Formula  Symmetry  Functional  Unit cell volume (64 atoms) [Å³]
Eu2SiO3Cl2  I4/m  r2SCAN meta-GGA  1180